r²SCAN+rVV10 run on orthorhombic CsNa₂Bi (space group Pmmn, #59) finished: mass per unit volume = 4.04 g/cm³, energy relative to the most stable decomposition products = 3 meV/atom, energy of cohesion = 1.91 eV atom⁻¹
r2SCAN run on Pb2HgO2I2 (space group C2/m) finished: mass per unit volume = 8.00 g/cm³, energy relative to the most stable decomposition products = -19 meV/atom, energy of cohesion = 2.93 eV atom⁻¹